Simulation summary

Within PBE+D3, Sn₂Ga₂S₅ (space group Pna2₁, orthorhombic) is found to have a calculated bandgap of 1.51 eV. In experiments on Sn2Ga2S5 (orthorhombic), the band gap is 2.02 eV.
Within r2SCAN, CuLuCaSe₃ (space group Cmcm, orthorhombic) is found to have a conduction-band effective mass of 0.64 m_0.
Within r2SCAN, GaZnZr (space group P6₃/mmc, hexagonal) is found to have a calculated bandgap of 0.00 eV.
Within r2SCAN with HSE06 band edges, S on O's site in BiTeO4 (space group C2) (site 4c at 0.1 0.3 0.36, in the growth that favours it most) (remark: further charges may be stable) is found to have an E_form at the VBM (q = +4) of -1.52 eV, an E_form at the VBM (q = +1) of 3.73 eV and an E_form at the VBM (q = 0) of 4.66 eV.